Compound, Symmetry, Functional, Result
tetragonal HfRb2I4Br2, I4/mmm, r2SCAN+rVV10, "electrons per atom (filled shells, Rb 4p) 6.0; band centre from the valence band top (filled shells, Rb 4p) -10.21 eV; electrons per atom (filled shells, Hf 5d) 2.6; electrons per atom (filled shells, I 5p) 5.4; band centre from the valence band top (filled shells, I 5p) -1.48 eV; electrons per atom (filled shells, Br 4p) 5.4"
Ba2GaZrSe5, Cmc21, r2SCAN+rVV10, "electrons per atom (filled shells, Se 4p) 4.9; band centre from the Fermi level (filled shells, Se 4p) -3.84 eV"
orthorhombic CuSc2Si3, Fmmm, DFT-r2SCAN, "electrons per atom (filled shells, Sc 3d) 2.0; band centre from the Fermi level (filled shells, Sc 3d) -2.21 eV; electrons per atom (filled shells, Cu 3d) 9.7; band centre from the Fermi level (filled shells, Cu 3d) -4.30 eV; electrons per atom (filled shells, Si 3p) 3.2; band centre from the Fermi level (filled shells, Si 3p) -4.05 eV"
tetragonal Sn3CoY, I4mm, DFT-r2SCAN, "electrons per atom (filled shells, Y 4d) 2.1; band centre from the Fermi level (filled shells, Y 4d) -2.63 eV; electrons per atom (filled shells, Co 3d) 8.1; band centre from the Fermi level (filled shells, Co 3d) -1.81 eV; electrons per atom (filled shells, Sn 5s) 1.4; band centre from the Fermi level (filled shells, Sn 5s) -7.65 eV"